With r2SCAN+SOC, we obtain for NbZrGe2Sb2 (P4mm, No. 99) a conventional cell volume of 120.8 Å³ and a number of formula units Z of 1.

With r2SCAN+D3(BJ), we obtain for NbO2I (Pnma, No. 62) a conventional cell volume (Z = 4) of 308.8 Å³.

With HSE, we obtain for AgGeP (R3m) a conventional cell volume (hexagonal axes, 9 atoms) of 201.6 Å³.

With r²SCAN, we obtain for ZnAuPtPd (I4/mmm, No. 139) a conventional cell volume of 242.4 Å³ and a number of atoms in the cell of 16.

Calculations on Ni3Ag2As (R-3m, No. 166) with DFT-LDA yield a conventional cell volume (hexagonal axes, Z = 3) of 231.2 Å³.

With r²SCAN, we obtain for Yb2CaLi4As2P2 (Immm, No. 71) a conventional cell volume (Z = 2) of 399.1 Å³.

Calculations on ZnLiAgS2 (I-4m2, No. 119) with WC yield a conventional cell volume (Z = 2) of 169.2 Å³.

Calculations on Ti4Ge3O (Cmmm, No. 65) with r²SCAN yield a conventional cell volume of 248.3 Å³ and a number of atoms in the cell of 16.

Calculations on InHf3N2 (P63/mmc) with DFT-LDA yield a conventional cell volume of 172.0 Å³ and a number of atoms in the cell of 12.

With HSE, we obtain for Pb3SnS4 (R-3m) a conventional cell volume (hexagonal axes) of 625.8 Å³ and a number of formula units Z of 3.

Calculations on Al2Zn12AgCs (Amm2, No. 38) with r2SCAN+rVV10 yield a conventional cell volume (Z = 2) of 581.8 Å³.

Calculations on MnMo3 (Cmmm, No. 65) with HSE03 (remark: doubtful) yield a conventional cell volume (8 atoms) of 123.7 Å³.

With PBE+D3(BJ), we obtain for Ga4TeSe2S (P2/m, No. 10) a conventional cell volume of 404.0 Å³, a number of formula units Z of 2 and a volume per atom of 25.25 Å³.

Calculations on GaSr2Si (Amm2, No. 38) with DFT-LDA yield a conventional cell volume of 220.0 Å³ and a number of formula units Z of 2.

Calculations on In2Sc6CN (P4/mmm, No. 123) with r²SCAN yield a conventional cell volume of 183.1 Å³, a number of atoms in the cell of 10 and a volume per atom of 18.31 Å³.

Calculations on La3Ni2N3P2 (I4/mmm) with GGA-PBEsol yield a conventional cell volume of 301.9 Å³, a number of atoms in the cell of 20 and a volume per atom of 15.09 Å³.

Calculations on Pb2CdI6 (P3m1) with PBEsol+D3 yield a conventional cell volume of 327.5 Å³, a number of formula units Z of 1 and a volume per atom of 36.39 Å³.

With r²SCAN, we obtain for Ni2FeCa4C5 (C2/m, No. 12) (remark: not the ground state; doubtful) a conventional cell volume of 383.5 Å³, a number of atoms in the cell of 24 and a volume per atom of 15.98 Å³.

Calculations on Cu2Cd3P10 (R3m) with PET-OMat-S (machine-learned potential) yield a conventional cell volume (hexagonal axes, 45 atoms) of 895.2 Å³ and a volume per atom of 19.89 Å³.

Calculations on Sc2MgSi2O8 (P21/c, No. 14) with r²SCAN yield a conventional cell volume of 304.5 Å³, a number of formula units Z of 2 and a volume per atom of 11.71 Å³.

With MACE-MPA-0 (machine-learned potential), we obtain for germanium dioxide (GeO2) (P43212, No. 96) a conventional cell volume of 193.2 Å³ and a number of formula units Z of 4.

Calculations on Dy2FeGe3 (P63/mmc) with GGA-PBE yield a conventional cell volume (Z = 4) of 472.8 Å³.

With HSE, we obtain for Al3H4F5 (C2/c, No. 15) a conventional cell volume (48 atoms) of 502.6 Å³.

With PET-MAD-S 1.6 (machine-learned potential), we obtain for MoWSe6 (P4/mmm, No. 123) a conventional cell volume (8 atoms) of 234.0 Å³.